{"compound": "monoclinic RhAu₂Bi₈ intermetallic", "space_group": "C2/m, monoclinic", "method": "r²SCAN+rVV10", "unscreened free-carrier plasma energy ħω_p [eV]": 3.51, "unscreened plasma energy (minimum over polarisation directions) [eV]": 3.26, "lowest-energy plasmon [eV]": 12.56, "plasmonic quality factor −ε1/ε2 at 633 nm": 0.22, "fraction of incident sunlight absorbed by an opaque specimen [%]": 34, "luminous transmittance of a 10 nm thick film [%]": 16}
{"compound": "tetragonal lanthanum ruthenium aluminum silicide (LaRuAl₄Si₂)", "space_group": "P4/mmm, tetragonal", "method": "r²SCAN", "unscreened free-carrier plasma energy ħω_p [eV]": 3.59, "unscreened plasma energy (minimum over polarisation directions) [eV]": 2.72, "lowest-energy plasmon [eV]": 15.69, "plasmonic quality factor −ε1/ε2 at 633 nm": 0.01, "fraction of incident sunlight absorbed by an opaque specimen [%]": 42, "luminous transmittance of a 10 nm thick film [%]": 23}
{"compound": "monoclinic ordered Au₂In₀.₅Al₀.₅", "space_group": "C2/m, monoclinic", "method": "r²SCAN", "unscreened free-carrier plasma energy ħω_p [eV]": 7.52, "unscreened plasma energy (minimum over polarisation directions) [eV]": 7.14, "plasmonic quality factor −ε1/ε2 at 633 nm": 1.2, "fraction of incident sunlight absorbed by an opaque specimen [%]": 25, "luminous transmittance of a 10 nm thick film [%]": 30, "width of the hyperbolic frequency range [eV]": 0.00}
{"compound": "CaPd4Au8", "space_group": "I4/mmm", "method": "r²SCAN", "unscreened free-carrier plasma energy ħω_p [eV]": 4.89, "unscreened plasma energy (minimum over polarisation directions) [eV]": 4.50, "plasmonic quality factor −ε1/ε2 at 633 nm": 0.25, "fraction of incident sunlight absorbed by an opaque specimen [%]": 37, "luminous transmittance of a 10 nm thick film [%]": 30, "width of the hyperbolic frequency range [eV]": 0.00}
{"compound": "tetragonal Pd₉In₂Bi intermetallic", "space_group": "P4/mmm, tetragonal", "method": "r²SCAN", "unscreened free-carrier plasma energy ħω_p [eV]": 3.52, "unscreened plasma energy (minimum over polarisation directions) [eV]": 3.26, "plasmonic quality factor −ε1/ε2 at 633 nm": 0.31, "fraction of incident sunlight absorbed by an opaque specimen [%]": 36, "luminous transmittance of a 10 nm thick film [%]": 17, "width of the hyperbolic frequency range [eV]": 0.00}
{"compound": "orthorhombic strontium rhodium germanide (SrRh₃Ge₂)", "space_group": "Imma, orthorhombic", "method": "r²SCAN", "unscreened free-carrier plasma energy ħω_p [eV]": 4.07, "unscreened plasma energy (minimum over polarisation directions) [eV]": 2.13, "lowest-energy plasmon [eV]": 16.10, "plasmonic quality factor −ε1/ε2 at 633 nm": 0.06, "fraction of incident sunlight absorbed by an opaque specimen [%]": 44, "luminous transmittance of a 10 nm thick film [%]": 28}
{"compound": "Zr5Al3C", "space_group": "P63/mcm", "method": "r²SCAN", "unscreened free-carrier plasma energy ħω_p [eV]": 3.41, "unscreened plasma energy (minimum over polarisation directions) [eV]": 2.02, "lowest-energy plasmon [eV]": 16.34, "plasmonic quality factor −ε1/ε2 at 633 nm": 0.03, "fraction of incident sunlight absorbed by an opaque specimen [%]": 44, "luminous transmittance of a 10 nm thick film [%]": 24}
{"compound": "orthorhombic lanthanum scandium silicide (LaScSi₄)", "space_group": "Pbam, orthorhombic", "method": "r²SCAN", "unscreened free-carrier plasma energy ħω_p [eV]": 2.98, "unscreened plasma energy (minimum over polarisation directions) [eV]": 2.32, "lowest-energy plasmon [eV]": 14.98, "plasmonic quality factor −ε1/ε2 at 633 nm": 0.33, "fraction of incident sunlight absorbed by an opaque specimen [%]": 36, "luminous transmittance of a 10 nm thick film [%]": 22}
{"compound": "CsCl-type GdZn", "method": "r²SCAN", "unscreened free-carrier plasma energy ħω_p [eV]": 4.40, "lowest-energy plasmon [eV]": 12.87, "fraction of incident sunlight absorbed by an opaque specimen [%]": 44, "luminous transmittance of a 10 nm thick film [%]": 24, "average imaginary part of the interband relative permittivity (800–2500 nm)": 25}
{"compound": "monoclinic CaAg₂Ga₃ intermetallic", "space_group": "C2/m, monoclinic", "method": "r²SCAN", "unscreened free-carrier plasma energy ħω_p [eV]": 4.66, "unscreened plasma energy (minimum over polarisation directions) [eV]": 3.90, "lowest-energy plasmon [eV]": 12.32, "plasmonic quality factor −ε1/ε2 at 633 nm": 0.53, "fraction of incident sunlight absorbed by an opaque specimen [%]": 30, "luminous transmittance of a 10 nm thick film [%]": 21}
{"compound": "trigonal titanium niobium gold carbide (Ti₃NbAu₂C₂)", "space_group": "P3m1, trigonal", "method": "r²SCAN", "unscreened free-carrier plasma energy ħω_p [eV]": 2.98, "unscreened plasma energy (minimum over polarisation directions) [eV]": 2.65, "lowest-energy plasmon [eV]": 13.34, "plasmonic quality factor −ε1/ε2 at 633 nm": 0.01, "fraction of incident sunlight absorbed by an opaque specimen [%]": 42, "luminous transmittance of a 10 nm thick film [%]": 26}
{"compound": "hexagonal Ti₂RuAl₃ intermetallic", "space_group": "P6₃/mmc, hexagonal", "method": "r²SCAN", "unscreened free-carrier plasma energy ħω_p [eV]": 2.69, "unscreened plasma energy (minimum over polarisation directions) [eV]": 1.87, "lowest-energy plasmon [eV]": 18.23, "plasmonic quality factor −ε1/ε2 at 633 nm": 0.22, "fraction of incident sunlight absorbed by an opaque specimen [%]": 42, "luminous transmittance of a 10 nm thick film [%]": 23}
{"compound": "La5Ni2As", "space_group": "I4/mcm", "method": "r²SCAN", "unscreened free-carrier plasma energy ħω_p [eV]": 2.30, "unscreened plasma energy (minimum over polarisation directions) [eV]": 1.65, "lowest-energy plasmon [eV]": 10.85, "plasmonic quality factor −ε1/ε2 at 633 nm": 0.15, "fraction of incident sunlight absorbed by an opaque specimen [%]": 40, "luminous transmittance of a 10 nm thick film [%]": 27}
{"compound": "orthorhombic HfTi₂Al intermetallic", "space_group": "Cmcm, orthorhombic", "method": "r²SCAN", "unscreened free-carrier plasma energy ħω_p [eV]": 1.60, "unscreened plasma energy (minimum over polarisation directions) [eV]": 1.44, "lowest-energy plasmon [eV]": 16.28, "fraction of incident sunlight absorbed by an opaque specimen [%]": 42, "luminous transmittance of a 10 nm thick film [%]": 20, "width of the hyperbolic frequency range [eV]": 0.00}
{"compound": "hexagonal BaNi₂In₉ intermetallic", "space_group": "P6/mmm, hexagonal", "method": "r²SCAN", "unscreened free-carrier plasma energy ħω_p [eV]": 3.99, "unscreened plasma energy (minimum over polarisation directions) [eV]": 3.91, "lowest-energy plasmon [eV]": 11.38, "plasmonic quality factor −ε1/ε2 at 633 nm": 0.55, "fraction of incident sunlight absorbed by an opaque specimen [%]": 30, "luminous transmittance of a 10 nm thick film [%]": 18}
{"compound": "tetragonal SrZn₂Al₆ intermetallic", "space_group": "P4/mmm, tetragonal", "method": "r²SCAN", "unscreened free-carrier plasma energy ħω_p [eV]": 6.68, "unscreened plasma energy (minimum over polarisation directions) [eV]": 4.41, "lowest-energy plasmon [eV]": 13.71, "plasmonic quality factor −ε1/ε2 at 633 nm": 0.48, "fraction of incident sunlight absorbed by an opaque specimen [%]": 23, "luminous transmittance of a 10 nm thick film [%]": 9}
{"compound": "rhombohedral Y₈P₃Te₄S", "space_group": "R3̄m, rhombohedral", "method": "r²SCAN+rVV10", "unscreened free-carrier plasma energy ħω_p [eV]": 3.30, "unscreened plasma energy (minimum over polarisation directions) [eV]": 2.21, "lowest-energy plasmon [eV]": 1.60, "photon-energy span of the clear window above the plasmon [eV]": 0.00, "fraction of incident sunlight absorbed by an opaque specimen [%]": 59, "luminous transmittance of a 10 nm thick film [%]": 52}
{"compound": "YScAl2", "space_group": "P4/mmm", "method": "r²SCAN", "unscreened free-carrier plasma energy ħω_p [eV]": 3.69, "lowest-energy plasmon [eV]": 14.08, "fraction of incident sunlight absorbed by an opaque specimen [%]": 43, "luminous transmittance of a 10 nm thick film [%]": 17, "width of the hyperbolic frequency range [eV]": 0.00, "average imaginary part of the interband relative permittivity (800–2500 nm)": 21}
{"compound": "trigonal Ta₃VC₂As₂", "space_group": "P3m1, trigonal", "method": "r²SCAN", "unscreened free-carrier plasma energy ħω_p [eV]": 4.58, "unscreened plasma energy (minimum over polarisation directions) [eV]": 4.45, "lowest-energy plasmon [eV]": 22.30, "fraction of incident sunlight absorbed by an opaque specimen [%]": 44, "luminous transmittance of a 10 nm thick film [%]": 23, "width of the hyperbolic frequency range [eV]": 0.00}
{"compound": "CaAuSn", "space_group": "Pnma", "method": "r²SCAN", "unscreened free-carrier plasma energy ħω_p [eV]": 3.10, "unscreened plasma energy (minimum over polarisation directions) [eV]": 2.35, "lowest-energy plasmon [eV]": 11.74, "fraction of incident sunlight absorbed by an opaque specimen [%]": 48, "luminous transmittance of a 10 nm thick film [%]": 24, "width of the hyperbolic frequency range [eV]": 0.00}
{"compound": "cubic protactinium phosphide (Pa₃P₄)", "space_group": "I4̄3d, cubic", "method": "r²SCAN", "unscreened free-carrier plasma energy ħω_p [eV]": 2.32, "lowest-energy plasmon [eV]": 17.82, "fraction of incident sunlight absorbed by an opaque specimen [%]": 52, "luminous transmittance of a 10 nm thick film [%]": 19, "average imaginary part of the interband relative permittivity (800–2500 nm)": 17}
{"compound": "hexagonal BaZn₂Al₃ intermetallic", "space_group": "P6/mmm, hexagonal", "method": "r²SCAN", "unscreened free-carrier plasma energy ħω_p [eV]": 6.00, "unscreened plasma energy (minimum over polarisation directions) [eV]": 5.90, "lowest-energy plasmon [eV]": 12.01, "plasmonic quality factor −ε1/ε2 at 633 nm": 0.29, "fraction of incident sunlight absorbed by an opaque specimen [%]": 31, "luminous transmittance of a 10 nm thick film [%]": 15}
{"compound": "tetragonal CaLa₂Pd₉ intermetallic", "space_group": "P4/mmm, tetragonal", "method": "r²SCAN", "unscreened free-carrier plasma energy ħω_p [eV]": 4.01, "lowest-energy plasmon [eV]": 0.98, "photon-energy span of the clear window above the plasmon [eV]": 0.00, "fraction of incident sunlight absorbed by an opaque specimen [%]": 53, "luminous transmittance of a 10 nm thick film [%]": 22, "width of the hyperbolic frequency range [eV]": 0.00}
{"compound": "ZrNb2C2", "space_group": "Immm", "method": "r²SCAN", "unscreened free-carrier plasma energy ħω_p [eV]": 4.10, "unscreened plasma energy (minimum over polarisation directions) [eV]": 2.59, "lowest-energy plasmon [eV]": 18.25, "fraction of incident sunlight absorbed by an opaque specimen [%]": 48, "luminous transmittance of a 10 nm thick film [%]": 26, "width of the hyperbolic frequency range [eV]": 0.00}
{"compound": "monoclinic Mg₃In₇ intermetallic", "space_group": "C2/m, monoclinic", "method": "r²SCAN", "unscreened free-carrier plasma energy ħω_p [eV]": 7.73, "unscreened plasma energy (minimum over polarisation directions) [eV]": 7.23, "lowest-energy plasmon [eV]": 11.34, "plasmonic quality factor −ε1/ε2 at 633 nm": 2.4, "fraction of incident sunlight absorbed by an opaque specimen [%]": 11, "luminous transmittance of a 10 nm thick film [%]": 14}
{"compound": "tetragonal ordered Mg₂In₂.₅Ga₀.₅", "space_group": "P4/mmm, tetragonal", "method": "r²SCAN", "unscreened free-carrier plasma energy ħω_p [eV]": 7.88, "unscreened plasma energy (minimum over polarisation directions) [eV]": 6.56, "lowest-energy plasmon [eV]": 11.66, "plasmonic quality factor −ε1/ε2 at 633 nm": 1.8, "fraction of incident sunlight absorbed by an opaque specimen [%]": 14, "luminous transmittance of a 10 nm thick film [%]": 14}
{"compound": "La5Ru3Zn2", "space_group": "I213", "method": "r²SCAN", "unscreened free-carrier plasma energy ħω_p [eV]": 1.49, "lowest-energy plasmon [eV]": 11.48, "fraction of incident sunlight absorbed by an opaque specimen [%]": 42, "luminous transmittance of a 10 nm thick film [%]": 17, "average imaginary part of the interband relative permittivity (800–2500 nm)": 37}
{"compound": "monoclinic Ag₆Au₂Al intermetallic", "space_group": "C2/m, monoclinic", "method": "r²SCAN", "unscreened free-carrier plasma energy ħω_p [eV]": 6.96, "unscreened plasma energy (minimum over polarisation directions) [eV]": 6.69, "plasmonic quality factor −ε1/ε2 at 633 nm": 1.6, "fraction of incident sunlight absorbed by an opaque specimen [%]": 20, "luminous transmittance of a 10 nm thick film [%]": 36, "width of the hyperbolic frequency range [eV]": 0.00}
{"compound": "orthorhombic CaAu₃ intermetallic", "space_group": "Pmmn, orthorhombic", "method": "r²SCAN", "unscreened free-carrier plasma energy ħω_p [eV]": 5.93, "unscreened plasma energy (minimum over polarisation directions) [eV]": 5.70, "plasmonic quality factor −ε1/ε2 at 633 nm": 0.82, "fraction of incident sunlight absorbed by an opaque specimen [%]": 31, "luminous transmittance of a 10 nm thick film [%]": 35, "width of the hyperbolic frequency range [eV]": 0.00}
{"compound": "cubic ScRuPtAl intermetallic", "space_group": "F4̄3m, cubic", "method": "r²SCAN", "unscreened free-carrier plasma energy ħω_p [eV]": 2.20, "lowest-energy plasmon [eV]": 16.08, "plasmonic quality factor −ε1/ε2 at 633 nm": 0.18, "fraction of incident sunlight absorbed by an opaque specimen [%]": 46, "luminous transmittance of a 10 nm thick film [%]": 35, "average imaginary part of the interband relative permittivity (800–2500 nm)": 44}
{"compound": "hexagonal Ti₄GaC₂Sb", "space_group": "P6̄m2, hexagonal", "method": "r²SCAN", "unscreened free-carrier plasma energy ħω_p [eV]": 3.91, "unscreened plasma energy (minimum over polarisation directions) [eV]": 1.89, "lowest-energy plasmon [eV]": 17.01, "plasmonic quality factor −ε1/ε2 at 633 nm": 0.18, "fraction of incident sunlight absorbed by an opaque specimen [%]": 43, "luminous transmittance of a 10 nm thick film [%]": 30}
{"compound": "hexagonal Ca₂Au₃Zn₆ intermetallic", "space_group": "P6̄2m, hexagonal", "method": "r²SCAN", "unscreened free-carrier plasma energy ħω_p [eV]": 5.16, "unscreened plasma energy (minimum over polarisation directions) [eV]": 4.59, "lowest-energy plasmon [eV]": 8.13, "plasmonic quality factor −ε1/ε2 at 633 nm": 1.2, "fraction of incident sunlight absorbed by an opaque specimen [%]": 22, "luminous transmittance of a 10 nm thick film [%]": 28}